Calculated properties

- LaCrO4 (lanthanum chromium oxide) [P2_1/c]: r2SCAN+U electron effective mass me* at 14° from a 2.4 m0, me* along b 10 m0, me* at 14° from the ab-plane normal 11 m0
- chalcopyrite GaAlAs2 [I-42d]: r2SCAN+SOC valence-band ΔSO 0.31 eV, spin-orbit-induced spin splitting in the valence band 0.00 meV, conduction-band spin splitting Δc 0.00 meV
- ZnVP2O7 [P-1]: r2SCAN+U ΔE_hull 21 meV/atom, theoretical density 3.95 g/cm^3
- Al2RuPd intermetallic [Fm-3m]: MS2 volume 13.5 Å³/atom
- MoTaSnS6 (molybdenum tantalum tin sulfide) [Cm]: r2SCAN+rVV10 theoretical density 5.385 g/cm^3, average nearest-neighbor distance ⟨dNN⟩ 2.466 angstrom, unit-cell parameter a 18.22 angstrom, unit cell dimension b 3.412 angstrom, c 5.833 angstrom, angle β between the conventional lattice vectors a and c 90.37 deg
- HfTiAgAu [P4mm]: r2SCAN D(EF) 0.55 per eV per atom
- NbNi2Rh intermetallic [P4/mmm]: r2SCAN (remark: metallic, and in good metals electrons carry most of the heat) carrier thermal conductivity at 300 K according to the Wiedemann–Franz law 79 W/m·K, B/G ratio 2.06, longitudinal sound velocity 6.29 km/s, speed of sound (transverse waves) 3.42 km/s, Debye sound velocity vD 3.81 km/s, Debye temperature 484 K, minimum lattice thermal conductivity 1.3 W/m·K
- Ti2Se3 (titanium selenide) [R-3m]: LDA formation energy per atom -1.13 eV/atom
- HfMnCoSn intermetallic [F-43m], in the unit cell of TiMnCoSn: WC DOS near EF (about ±0.2 eV) 0.229 states/eV per atom, average Fermi velocity 1.685 10⁵ m/s, max. atomic spin moment ms 0.000 μB
- LuBiO4 (lutetium bismuth oxide) [C2/c]: r2SCAN high-frequency dielectric constant 5.92, ionic part of the relative permittivity 16.0, refractive index n 2.43, refractive index anisotropy (Δn) 0.184, reflectance in the transparent region below the gap 0.174, electronic polarisability 11.3 Å³ per formula unit
- CrTeSe4 [C2/m]: r2SCAN+rVV10 N_3d(EF) of Cr in states/(eV·Cr atom) 0.18, N_5s(EF) of Te in states/(eV·Te atom) 0.062, N_5p(EF) of Te in states/(eV·Te atom) 0.017, N_4p(EF) of Se in states/(eV·Se atom) 0.15
- BiZr2O2 (bismuth zirconium oxide) [I4/mmm]: r2SCAN B0 142 GPa
- Hf5Nb7TeS5 [P4mm]: r2SCAN theoretical density 9.03 g/cm^3, cohesive energy per atom 6.17 eV/atom, density of states at the Fermi level 0.424 per eV per atom
- ScMg2Rh5P2 (scandium magnesium rhodium phosphide) [P4/mbm]: r2SCAN interband ε2 at 0.5 eV 54, interband ε2 at 0.75 eV 43, interband ε2 at 1 eV 32, interband ε2 at 1.25 eV 23, interband ε2 at 1.5 eV 20, interband ε2 at 2 eV 13
- Ta2FeCoRh2Zn2 [P-4m2]: r2SCAN+SOC magnetocrystalline anisotropy coefficient -1.28 MJ/m³, anisotropy energy E_ani -0.44 meV per magnetic atom
- ordered Si0.5Ge0.4Sn0.1 [Imm2], +1.2% [001] uniaxial strain: HSE06 calculated energy band gap 0.72 eV
- MnSnO(PO4) [P-1]: HSE06 calculated energy band gap 2.33 eV
- CoP2 (cobalt phosphide) [P2_1/c]: HSE06+SOC intrinsic conductivity normalised by the scattering time τ along the axis of highest σ at 600 K 0.014 ×10¹⁸ per Ω m s, intrinsic conductivity normalised by the scattering time τ along the axis of highest σ at 900 K 0.33 ×10¹⁸ per Ω m s, σ2/τ (undoped, 600 K) 0.0074 ×10¹⁸ per Ω m s, σ2/τ (undoped, 900 K) 0.20 ×10¹⁸ per Ω m s, undoped electrical conductivity over relaxation time along the third principal axis at 600 K 0.0045 ×10¹⁸ per Ω m s, undoped electrical conductivity over relaxation time along the third principal axis at 900 K 0.12 ×10¹⁸ per Ω m s
- Ca3Cu2O4Br2 [I4/mmm]: r2SCAN AFM–PM transition temperature TN 264 K, mean-field estimate of the ordering temperature 442 K, asymptotic Curie temperature -311 K, bandwidth of spin-wave excitations 552 meV, maximum magnon velocity 170 km/s
- VPd2Pt4 intermetallic [C2/m]: r2SCAN D(EF) 0.91 per eV per atom
- orthorhombic CuGeO3, at T = 600 K: r2SCAN+rVV10 a-axis lattice thermal conductivity 2.6 W/m·K, phonon thermal conductivity along b 9.5 W/m·K, c-axis lattice thermal conductivity 1.9 W/m·K
- RhPd intermetallic [R-3m]: r2SCAN (remark: metallic, and in good metals electrons carry most of the heat) electronic thermal conductivity at 300 K from the Wiedemann–Franz law (PBEsol) 71 W/m·K, B/G ratio 2.63, longitudinal sound velocity 5.30 km/s, speed of sound (transverse waves) 2.66 km/s, Debye sound velocity vD 2.99 km/s, Debye temperature 366 K, minimum lattice thermal conductivity 1.0 W/m·K
- CeAgI4 [P2/m]: r2SCAN+rVV10 magnitude of the Ce spin magnetic moment with spin-orbit coupling 1.00 μB, net spin moment μS from a spin-orbit calculation 1.00 μB per formula unit
- Pd3Ag4Bi [I4/mmm]: r2SCAN worst-axis ρ0λ 16.1 ×10⁻¹⁶ Ω m²